Simulation summary

Sr2RuAgZn6 in C2/m by PET-MAD-S 1.6 (machine-learned potential) => conventional cell volume (20 atoms) 437.9 Å³
LuRh2InBi in I4mm by DFT-PBEsol => unit-cell volume 225.4 Å³, number of formula units Z 2, volume per atom 22.54 Å³
LiBrF4 in I-4 by PET-MAD-S 1.6 (machine-learned potential) => cell volume 177.4 Å³, number of formula units Z 2
Sr3AsClBr2 in P4/mmm by DFT (LDA) => volume of the unit cell 222.5 Å³, number of atoms in the cell 7, volume per atom 31.78 Å³
RbScSnBr6 in P312 by r2SCAN+rVV10 => volume of the unit cell 328.9 Å³, number of atoms in the cell 9, volume per atom 36.55 Å³
RuAlO4 in P21/c by MACE-MPA-0 (machine-learned potential) => volume of the unit cell (12 atoms) 121.1 Å³
LiSbO2 in P4/nmm by MACE-MPA-0+D3(BJ) (machine-learned potential) => volume of the conventional unit cell 104.0 Å³, number of formula units Z 2
Ba2YCu4O8 in Cmmm by DFT (LDA) => volume of the unit cell (Z = 2) 380.4 Å³, volume per atom 12.68 Å³
FeAl2 in Fd-3m by DFT (r2SCAN) => cell volume 1309 Å³, number of atoms in the cell 96
Al6N3As2Sb in Cm by DFT (r2SCAN) => unit-cell volume 392.9 Å³, number of formula units Z 2
ordered Ba0.5Sr0.5Al2S4 in C222 by OFR2 => conventional cell volume (28 atoms) 669.9 Å³, volume per atom 23.92 Å³
Ba2CuZn3Ga4 in P-4m2 by DFT (r2SCAN) => volume of the conventional unit cell 216.0 Å³, number of atoms in the cell 10
ordered MgS0.8Se0.2 in I-4m2 by DFT-PBEsol => unit-cell volume 464.3 Å³, number of atoms in the cell 20
In3As2Sb in Cm by DFT (LDA) => volume of the conventional unit cell (Z = 4) 714.7 Å³
Ca4TeO3 in Pm-3m by PET-MAD-S 1.6 (machine-learned potential) => conventional cell volume 156.3 Å³, number of formula units Z 1
lanthanum titanium trioxide in I4/mcm by SevenNet-0 (machine-learned potential) => unit cell volume (20 atoms) 248.9 Å³
C14H12N6S2 in P-1 by r2SCAN+rVV10 => unit cell volume 701.8 Å³, number of formula units Z 2
MgHg2ZnSe4 in I-4 by r2SCAN+rVV10 => conventional cell volume 422.6 Å³, number of formula units Z 2
MgZn5S6 in P3m1 by DFT-PBEsol => unit cell volume (Z = 1) 237.0 Å³
CaAgN in P42/mmc by PET-MAD-S 1.6 (machine-learned potential) => unit cell volume 105.0 Å³, number of formula units Z 2
MgNiGe in I4/mmm by DFT (r2SCAN) => unit cell volume (12 atoms) 186.6 Å³
Cs3AsCl6 in P21/c by r2SCAN+rVV10 => cell volume V (Z = 2) 702.2 Å³
Cs3Na2PuCl9 in P-3m1 by r2SCAN+rVV10 => conventional cell volume 461.8 Å³, number of atoms in the cell 15
Li3Ag2B2 in R-3m by r2SCAN+rVV10 => cell volume V (hexagonal axes) 270.7 Å³, number of formula units Z 3
ordered AlP0.5As0.5 in P3m1 by SCAN => unit cell volume (4 atoms) 86.50 Å³, volume per atom 21.62 Å³
MgIn3 in Pm-3m by DFT (LDA) => unit-cell volume 91.75 Å³, number of atoms in the cell 4
Ba4HfZrNb2O12 in P4/mmm by SevenNet-0 (machine-learned potential) => volume of the conventional unit cell 295.5 Å³, number of formula units Z 1
PbSnOCl2 in Pmmn by DFT-PBEsol => cell volume 448.0 Å³, number of formula units Z 4
PdCo3SiGe3 in Cm by DFT (r2SCAN) => unit cell volume (16 atoms) 215.4 Å³
EuZn2Ge2 in P4/nmm by DFT-PBEsol => unit-cell volume (10 atoms) 188.8 Å³
pyrite iridium(IV) oxide by DFT (r2SCAN) => unit-cell volume 116.5 Å³, number of atoms in the cell 12
Sr4GeSi3 in Pmm2 by DFT (r2SCAN) => unit cell volume 223.5 Å³, number of formula units Z 1